{"compound": "monoclinic Be2MgTe3", "space_group": "Cc", "system": "magnesium self-interstitial (Mg_i)", "method": "r2SCAN+rVV10 with HSE06 band edges", "ZPL energy for hole capture by the +1 charge state [eV]": 2.00, "relaxation energy E_rel (hole capture, initial charge +1) [eV]": 0.13, "PL peak position for radiative hole capture by the +1 charge state [eV]": 1.87, "PL band width W(300 K) for hole capture by the +1 state [eV]": 0.19}
{"compound": "orthorhombic AuPd2Zr2", "space_group": "Cmcm", "method": "DFT-r2SCAN", "formation energy per atom [eV per atom]": -0.71}
{"compound": "orthorhombic CrNpO8Sc2", "space_group": "Cmmm", "method": "r2SCAN shifted to the HSE06 gap", "refractive index na at 589 nm": 2.60, "refractive index along the b axis at 589 nm": 2.15, "refractive index for 589 nm light polarised parallel to the c-axis": 2.47}
{"compound": "tetragonal As4FeLa2Pt3", "space_group": "P-4m2", "method": "DFT-r2SCAN", "EFG Vzz (La) [×10²¹ V/m²]": -1.02, "electric field gradient asymmetry η at the lanthanum nucleus": 0.71, "magnitude of CQ(La) [MHz]": 5.06, "highest nuclear quadrupole resonance frequency of lanthanum [MHz]": 1.03, "EFG Vzz (Fe) [×10²¹ V/m²]": -0.10, "electric field gradient asymmetry η at the iron nucleus": 0.77}
{"compound": "monoclinic Al10O19Si2", "space_group": "Pm", "method": "DFT-r2SCAN", "energy above the hull (EAH) [meV/atom]": 75, "atomisation energy per atom [eV per atom]": 6.38, "mass per unit volume [g/cm^3]": 3.02, "experiment": "Al5SiO9.5 (alloy, mullite, Pbam): density = 3.11 g/cm³ (single crystal, 298 K)"}
{"compound": "LiTaTeO6", "space_group": "R3", "method": "DFT-r2SCAN", "bulk elastic modulus [GPa]": 123}
{"compound": "tetragonal Ir2NbV", "space_group": "P4/mmm", "method": "DFT-r2SCAN", "bulk elastic modulus [GPa]": 281}
{"compound": "Sr8Mg4In12Al15Cd", "space_group": "I-4m2", "method": "r2SCAN+rVV10", "density of electronic states g(E) within roughly 0.4 eV on either side of the Fermi level [states/eV per atom]": 0.246}
{"compound": "tetragonal PdSn3Sr", "space_group": "I4mm", "system": "dilute Se impurity", "method": "DFT-r2SCAN", "remark": "it replaces Sn", "heat of solution ΔH_sol at the solubility limit [eV]": 2.15, "volume difference relative to the pure host [Å³ per solute atom]": -0.1}
{"compound": "cubic Cu2NTi4", "space_group": "Fd-3m", "method": "DFT-r2SCAN", "magnetic moment per atom [Bohr magnetons per atom]": 0.33}
{"compound": "trigonal Bi2O6Sr", "space_group": "P-31m", "system": "[11-20] axis strained uniaxially by +1%", "method": "MS1", "strong optical absorption onset E_onset at 10 μm⁻¹ [eV]": 2.569, "spectral reflectance at 589 nm [%]": 17.98, "refractive index at a wavelength of 589 nm": 2.463, "optical constant k at λ = 589 nm": 0.144, "refractive index at a wavelength of 193 nm": 2.055, "optical constant k at λ = 193 nm": 0.699}
{"compound": "cubic AlCrIrMn", "space_group": "F-43m", "method": "DFT-r2SCAN", "total DOS at the Fermi energy calculated with SOC [per eV per atom]": 0.42, "SOC-corrected cohesive energy [eV per atom]": 4.72}
{"compound": "hexagonal BaPdTe", "space_group": "P-6m2", "method": "DFT-HSE06", "calculated VBM–CBM gap [eV]": 0.61}
{"compound": "monoclinic BrH3Li4O3", "space_group": "P21/m", "method": "DFT-r2SCAN", "bulk elastic modulus [GPa]": 22}
{"compound": "C10H12N4OS", "space_group": "P-1", "method": "r2SCAN+rVV10", "energy above the hull (EAH) [meV/atom]": 246, "atomisation energy per atom [eV per atom]": 4.72, "mass per unit volume [g/cm^3]": 1.52}
{"compound": "Sc3ZrAg2", "space_group": "P4/mmm", "method": "DFT-r2SCAN", "remark": "metallic, and in good metals electrons carry most of the heat", "Pugh's ductility index (B/G)": 2.14, "speed of longitudinal sound waves [km s⁻¹]": 4.78, "transverse speed of sound [km s⁻¹]": 2.57, "average sound velocity [km s⁻¹]": 2.87, "θ_Debye [K]": 308, "minimum lattice thermal conductivity [W/(m K)]": 0.72}
{"compound": "cubic HfSe2", "space_group": "Pa-3", "method": "MS2", "remark": "doubtful: it includes the strain energy of another functional's geometry", "formation energy per atom [eV per atom]": -1.06}
{"compound": "orthorhombic CoLa3Sb", "space_group": "Pnma", "method": "r2SCAN+rVV10", "maximum integrated spin magnetization within an atomic sphere [Bohr magnetons]": 0.27}
{"compound": "Ga4As2BiP", "space_group": "I-4", "system": "-0.8% biaxial strain in the (110) plane", "method": "DFT-r2SCAN", "calculated direct gap Eg,dir [eV]": 0.392}
{"compound": "monoclinic Ag6AlIn2", "space_group": "C2/c", "method": "DFT-r2SCAN", "formation energy per atom [eV per atom]": 0.01}
{"compound": "monoclinic C20H13NO2", "space_group": "P21", "method": "r2SCAN+rVV10", "energy spacing of the two uppermost valence bands [eV]": 0.00}
{"compound": "MgSnP2", "space_group": "I-42d", "method": "DFT-HSE06", "calculated lowest direct bandgap [eV]": 2.13, "mass per unit volume [g/cm^3]": 3.41, "energy relative to the most stable decomposition products [meV/atom]": -3}
{"compound": "monoclinic AgCo2InTe6", "space_group": "P21", "method": "r2SCAN+rVV10", "formation energy per atom [eV per atom]": -0.21}
{"compound": "tetragonal CuGaHg2Se4", "space_group": "I-4", "system": "[110]–[001] shear strain: +2.25%", "method": "HISS+SOC", "calculated VBM–CBM gap [eV]": 0.83}